First-principles data

VCu₃Te₃S (R3m, rhombohedral)
functional: r²SCAN
average vibrational frequency of the copper atoms: 141 cm⁻¹
average vibrational frequency of the vanadium atoms: 276 cm⁻¹
average vibrational frequency of the tellurium atoms: 121 cm⁻¹
average vibrational frequency of the sulfur atoms: 278 cm⁻¹

trilithium tantalate (P2/c, monoclinic)
functional: r²SCAN
average vibrational frequency of the lithium atoms: 349 cm⁻¹
average vibrational frequency of the tantalum atoms: 179 cm⁻¹
average vibrational frequency of the oxygen atoms: 449 cm⁻¹

Li2Ti3O7 (P21/m)
functional: r²SCAN
average vibrational frequency of the lithium atoms: 362 cm⁻¹
average vibrational frequency of the titanium atoms: 327 cm⁻¹
average vibrational frequency of the oxygen atoms: 440 cm⁻¹

SnInAgSe₄ (Imma, orthorhombic)
functional: r2SCAN+rVV10
⟨ω_ph⟩: 129 cm⁻¹
Debye temperature Θ_D based on the mean phonon frequency ⟨ω⟩: 247 K
widest gap in the phonon density of states: 0 cm⁻¹
zero-point energy: 23.9 meV per atom
specific heat at constant volume at 298 K: 0.256 kJ/(kg K)

SmRbO₂ (R3̄m, rhombohedral)
functional: r²SCAN
average vibrational frequency of the rubidium atoms: 93 cm⁻¹
average vibrational frequency of the samarium atoms: 138 cm⁻¹
average vibrational frequency of the oxygen atoms: 338 cm⁻¹

PtCs₂C₂ (P3̄m1, trigonal)
functional: r²SCAN
average vibrational frequency of the cesium atoms: 55 cm⁻¹
average vibrational frequency of the platinum atoms: 98 cm⁻¹
average vibrational frequency of the carbon atoms: 641 cm⁻¹